Simulation summary

According to r2SCAN+D3(BJ), GaIn3Te3Se (#6) has a mean nearest-neighbour (NN) distance of selenium for a coordination number of 3 of 2.619 Å and a mean nearest-neighbour (NN) distance of tellurium for a coordination number of 3 of 2.803 Å.